Calculated properties

With PBEsol, we obtain for NbAsP (Cm) a unit cell volume (24 atoms) of 399.8 Å³.
Calculations on Sc<sub>2</sub>AuSe (R-3m, no. 166) with r2SCAN yield a volume of the conventional unit cell (hexagonal axes, Z = 3) of 252.4 Å³.
Calculations on NbMoIr<sub>3</sub>Co<sub>3</sub> (Amm2, no. 38) with PET-OMat-S (machine-learned potential) yield a cell volume of 217.6 Å³ and a number of atoms in the cell of 16.
With r²SCAN+SOC, we obtain for ZnPt<sub>2</sub>Si<sub>2</sub> (C2/m, no. 12) a unit cell volume of 160.1 Å³ and a number of formula units Z of 2.
With PBEsol, we obtain for hcp scandium (P6<sub>3</sub>/mmc, no. 194) a unit cell volume of 47.27 Å³, a number of atoms in the cell of 2 and a volume per atom of 23.64 Å³.
Calculations on Mn<sub>2</sub>O(SeO<sub>3</sub>)<sub>2</sub> (Cm, no. 8) with r²SCAN+U+rVV10 yield a unit-cell volume (22 atoms) of 290.0 Å³.
With PBEsol, we obtain for TiMoSi<sub>2</sub> (Pmn2<sub>1</sub>, no. 31) a volume of the conventional unit cell of 114.0 Å³ and a number of formula units Z of 2.
With PBEsol, we obtain for ThIr<sub>2</sub>P<sub>2</sub> (P4/nmm, no. 129) a unit cell volume of 164.9 Å³, a number of atoms in the cell of 10 and a volume per atom of 16.49 Å³.
With r2SCAN, we obtain for WMoNi2P4 (P-6m2) a volume of the unit cell of 107.2 Å³ and a number of formula units Z of 1.
With PBEsol, we obtain for Lu<sub>2</sub>Fe<sub>2</sub>O<sub>3</sub>Se<sub>2</sub> (I4/mmm, no. 139) a volume of the unit cell of 262.7 Å³ and a number of formula units Z of 2.
Calculations on zinc-blende gallium bismuthide (F-43m, no. 216) with RPBE+D3 yield a conventional cell volume (Z = 4) of 264.5 Å³.
Calculations on CaAs2P (P-1) with r²SCAN+rVV10 yield a volume of the unit cell (8 atoms) of 176.2 Å³.
Calculations on ZrPtPdZn (I-4m2, no. 119) with r2SCAN yield a volume of the conventional unit cell of 129.0 Å³, a number of atoms in the cell of 8 and a volume per atom of 16.12 Å³.
Calculations on Li<sub>7</sub>Ba<sub>6</sub>Cu<sub>3</sub>MgGe<sub>4</sub>Si<sub>2</sub>S<sub>24</sub> (P1, no. 1) with r2SCAN yield a volume of the unit cell (47 atoms) of 1087 Å³.
Calculations on YbLuGa<sub>4</sub> (P-3m1, no. 164) with r2SCAN yield a unit cell volume (Z = 2) of 233.0 Å³.
With LDA, we obtain for TlHI2 (C2/c) a volume of the conventional unit cell (16 atoms) of 532.1 Å³.
With r2SCAN, we obtain for VAsO<sub>5</sub> (vanadyl arsenate) (P1, no. 1) a unit cell volume (Z = 4) of 450.8 Å³.
With PBEsol, we obtain for Ta<sub>3</sub>NbW<sub>2</sub> (P4/mmm, no. 123) a unit cell volume of 101.2 Å³ and a number of formula units Z of 1.
Calculations on wurtzite magnesium telluride (P6<sub>3</sub>mc, no. 186) with rVV10 yield a unit cell volume (Z = 2) of 138.4 Å³.
Calculations on SnSi<sub>4</sub> (R3m, no. 160) with MACE-MPA-0 (machine-learned potential) yield a volume of the conventional unit cell (hexagonal axes) of 698.3 Å³, a number of atoms in the cell of 30 and a volume per atom of 23.28 Å³.
With r2SCAN, we obtain for F6 Li2 Th1 (Fm-3m, no. 225) a unit cell volume of 382.7 Å³ and a number of atoms in the cell of 36.
Calculations on La<sub>4</sub>Cu<sub>4</sub>O<sub>4</sub>SSe<sub>3</sub> (P4mm, no. 99) with PET-MAD-S 1.6 (machine-learned potential) yield a volume of the conventional unit cell of 283.7 Å³, a number of formula units Z of 1 and a volume per atom of 17.73 Å³.
Calculations on Sc<sub>5</sub>Sb<sub>4</sub>S (I4/mmm, no. 139) with r2SCAN yield a unit cell volume (Z = 2) of 479.8 Å³ and a volume per atom of 23.99 Å³.
Calculations on Ca<sub>3</sub>GeN (Pm-3m, no. 221) with r2SCAN yield a unit cell volume (Z = 1) of 110.2 Å³.
With r2SCAN, we obtain for HfF<sub>4</sub> (hafnium tetrafluoride) (P2<sub>1</sub>/c, no. 14) a unit cell volume (Z = 4) of 235.6 Å³.
Calculations on Tl<sub>2</sub>CuAuS<sub>2</sub> (C2/m, no. 12) with r²SCAN+rVV10 yield a unit-cell volume (Z = 2) of 294.0 Å³ and a volume per atom of 24.50 Å³.
With r2SCAN, we obtain for NbNi<sub>3</sub>Ga<sub>2</sub> (P4/mmm, no. 123) a volume of the unit cell (6 atoms) of 75.66 Å³.
Calculations on Mg<sub>4</sub>Hg<sub>3</sub>SnSi<sub>8</sub>P<sub>16</sub> (I-4, no. 82) with r²SCANh yield a unit cell volume (64 atoms) of 1352 Å³.
Calculations on Cu<sub>2</sub>CoSn (F-43m, no. 216) with r2SCAN yield a unit cell volume of 212.6 Å³ and a number of atoms in the cell of 16.
With vdW-DF2, we obtain for LaTe<sub>3</sub> (lanthanum tritelluride) (Cmcm, no. 63) a unit cell volume of 588.2 Å³ and a number of formula units Z of 4.
Calculations on B2 MgY with MACE-MPA-0 (machine-learned potential) yield a unit cell volume of 55.18 Å³ and a number of formula units Z of 1.
Calculations on MgZnO2 (P3m1) with PBE yield a unit-cell volume of 49.35 Å³ and a number of atoms in the cell of 4.